[DFT-r2SCAN] cubic SrMgCu4 in F-43m: ⟨V_Bader⟩(Sr) = 17.0 Å3, ⟨V_Bader⟩(Mg) = 7.7 Å3, ⟨V_Bader⟩(Cu) = 18.6 Å3
[r2SCAN+rVV10] orthorhombic Pb2SnSe3 in Immm: ⟨V_Bader⟩(Pb) = 25.5 Å3, ⟨V_Bader⟩(Sn) = 24.0 Å3, ⟨V_Bader⟩(Se) = 31.5 Å3
[DFT-r2SCAN] orthorhombic CuAg6Au5 in Immm: ⟨V_Bader⟩(Cu) = 12.7 Å3, ⟨V_Bader⟩(Ag) = 15.8 Å3, ⟨V_Bader⟩(Au) = 19.1 Å3
[DFT-r2SCAN] tetragonal Sc3Zr2Zn in P4/mmm: ⟨V_Bader⟩(Sc) = 14.1 Å3, ⟨V_Bader⟩(Zr) = 32.0 Å3, ⟨V_Bader⟩(Zn) = 25.7 Å3
[r2SCAN+U] LiPuVF6 in P-31c: ⟨V_Bader⟩(Li) = 2.9 Å3, ⟨V_Bader⟩(Pu) = 19.2 Å3, ⟨V_Bader⟩(V) = 10.1 Å3, ⟨V_Bader⟩(F) = 14.8 Å3
[DFT-r2SCAN] rhombohedral Ba3Pt7Cu2 in R-3m: ⟨V_Bader⟩(Ba) = 21.9 Å3, ⟨V_Bader⟩(Pt) = 20.8 Å3, ⟨V_Bader⟩(Cu) = 12.3 Å3
[DFT-r2SCAN] cubic ZrPdSn in F-43m: ⟨V_Bader⟩(Zr) = 15.5 Å3, ⟨V_Bader⟩(Pd) = 23.3 Å3, ⟨V_Bader⟩(Sn) = 25.4 Å3
[DFT-r2SCAN] Cu2Au2Ga in Cmc21: ⟨V_Bader⟩(Cu) = 11.6 Å3, ⟨V_Bader⟩(Au) = 19.2 Å3, ⟨V_Bader⟩(Ga) = 12.8 Å3
[DFT-r2SCAN] orthorhombic YTaPt2Sn2 in Pmn2_1: ⟨V_Bader⟩(Y) = 15.2 Å3, ⟨V_Bader⟩(Ta) = 16.0 Å3, ⟨V_Bader⟩(Pt) = 26.7 Å3, ⟨V_Bader⟩(Sn) = 23.4 Å3
[r2SCAN+U] monoclinic Cu3Cr(PO4)4 in Pm: ⟨V_Bader⟩(Cu) = 9.8 Å3, ⟨V_Bader⟩(Cr) = 7.5 Å3, ⟨V_Bader⟩(P) = 2.8 Å3, ⟨V_Bader⟩(O) = 14.6 Å3
[DFT-r2SCAN] Nb2O5 in C2: ⟨V_Bader⟩(Nb) = 9.9 Å3, ⟨V_Bader⟩(O) = 11.9 Å3
[r2SCAN+U+rVV10] triclinic KTl2TiBr6 in P-1: ⟨V_Bader⟩(K) = 21.3 Å3, ⟨V_Bader⟩(Tl) = 35.1 Å3, ⟨V_Bader⟩(Ti) = 10.3 Å3, ⟨V_Bader⟩(Br) = 38.3 Å3
[DFT-r2SCAN] hexagonal TaFe2 in P6_3/mmc: ⟨V_Bader⟩(Ta) = 15.3 Å3, ⟨V_Bader⟩(Fe) = 12.6 Å3
[r2SCAN+rVV10] monoclinic K3Sc2SbTe6 in C2/m: ⟨V_Bader⟩(K) = 22.3 Å3, ⟨V_Bader⟩(Sc) = 12.2 Å3, ⟨V_Bader⟩(Sb) = 24.5 Å3, ⟨V_Bader⟩(Te) = 46.8 Å3
[r2SCAN+rVV10] monoclinic Rb2TeSe4 in C2/m: ⟨V_Bader⟩(Rb) = 27.5 Å3, ⟨V_Bader⟩(Te) = 34.5 Å3, ⟨V_Bader⟩(Se) = 33.4 Å3
[DFT-r2SCAN] tetragonal FePt2 in I4/mmm: ⟨V_Bader⟩(Fe) = 9.6 Å3, ⟨V_Bader⟩(Pt) = 16.7 Å3
[DFT-r2SCAN] Co12Pt17 in I-43m: ⟨V_Bader⟩(Co) = 9.9 Å3, ⟨V_Bader⟩(Pt) = 16.4 Å3
[r2SCAN+rVV10] monoclinic C6H21Cl3N2 in P2_1: ⟨V_Bader⟩(C) = 9.3 Å3, ⟨V_Bader⟩(H) = 5.7 Å3, ⟨V_Bader⟩(N) = 8.9 Å3, ⟨V_Bader⟩(Cl) = 34.4 Å3
[r2SCAN+rVV10] monoclinic Ba3Al2P4 in C2/c: ⟨V_Bader⟩(Ba) = 28.2 Å3, ⟨V_Bader⟩(Al) = 6.8 Å3, ⟨V_Bader⟩(P) = 37.6 Å3
[DFT-r2SCAN] La2PdPt3Al2 in P3m1: ⟨V_Bader⟩(La) = 21.6 Å3, ⟨V_Bader⟩(Pd) = 23.4 Å3, ⟨V_Bader⟩(Pt) = 27.5 Å3, ⟨V_Bader⟩(Al) = 8.6 Å3
[DFT-r2SCAN] MgTe2O5 in Pbcn: ⟨V_Bader⟩(Mg) = 4.8 Å3, ⟨V_Bader⟩(Te) = 17.1 Å3, ⟨V_Bader⟩(O) = 15.5 Å3
[DFT-r2SCAN] monoclinic Mg2CoSi2 in C2/m: ⟨V_Bader⟩(Mg) = 6.1 Å3, ⟨V_Bader⟩(Co) = 17.3 Å3, ⟨V_Bader⟩(Si) = 24.1 Å3
[r2SCAN+rVV10] monoclinic C18H26N2Se2Sn in C2: ⟨V_Bader⟩(N) = 13.3 Å3, ⟨V_Bader⟩(H) = 7.0 Å3, ⟨V_Bader⟩(Sn) = 17.4 Å3, ⟨V_Bader⟩(C) = 10.2 Å3, ⟨V_Bader⟩(Se) = 33.3 Å3
[DFT-r2SCAN] rhombohedral Mg4PdAg2In in R-3m: ⟨V_Bader⟩(Mg) = 6.3 Å3, ⟨V_Bader⟩(Pd) = 31.4 Å3, ⟨V_Bader⟩(Ag) = 28.8 Å3, ⟨V_Bader⟩(In) = 33.1 Å3
[r2SCAN+rVV10] monoclinic Pb5SnBr12 in C2/m: ⟨V_Bader⟩(Pb) = 25.4 Å3, ⟨V_Bader⟩(Sn) = 23.7 Å3, ⟨V_Bader⟩(Br) = 39.2 Å3
[DFT-r2SCAN] tetragonal ScZrRuGa in P4mm: ⟨V_Bader⟩(Sc) = 10.8 Å3, ⟨V_Bader⟩(Zr) = 14.5 Å3, ⟨V_Bader⟩(Ru) = 23.5 Å3, ⟨V_Bader⟩(Ga) = 22.4 Å3
[DFT-r2SCAN] orthorhombic Zr6MoZn5 in Cmmm: ⟨V_Bader⟩(Zr) = 16.3 Å3, ⟨V_Bader⟩(Mo) = 24.1 Å3, ⟨V_Bader⟩(Zn) = 19.9 Å3
[DFT-r2SCAN] Hf2V3Ga in R-3m: ⟨V_Bader⟩(Hf) = 17.0 Å3, ⟨V_Bader⟩(V) = 15.7 Å3, ⟨V_Bader⟩(Ga) = 19.7 Å3
[DFT-r2SCAN] trigonal Pr2O2(CN2) in P-3m1: ⟨V_Bader⟩(Pr) = 18.1 Å3, ⟨V_Bader⟩(C) = 8.3 Å3, ⟨V_Bader⟩(O) = 15.0 Å3, ⟨V_Bader⟩(N) = 19.4 Å3
[r2SCAN+rVV10] C11H8Cl2N2O2 in P-1: ⟨V_Bader⟩(C) = 9.5 Å3, ⟨V_Bader⟩(H) = 6.0 Å3, ⟨V_Bader⟩(O) = 15.3 Å3, ⟨V_Bader⟩(N) = 12.5 Å3, ⟨V_Bader⟩(Cl) = 29.7 Å3
[DFT-r2SCAN] orthorhombic Y4GeSiC in Cmcm: ⟨V_Bader⟩(Y) = 16.7 Å3, ⟨V_Bader⟩(Ge) = 40.8 Å3, ⟨V_Bader⟩(Si) = 41.0 Å3, ⟨V_Bader⟩(C) = 17.3 Å3
[r2SCAN+rVV10] cubic K3Sb in Fm-3m: ⟨V_Bader⟩(K) = 24.7 Å3, ⟨V_Bader⟩(Sb) = 73.1 Å3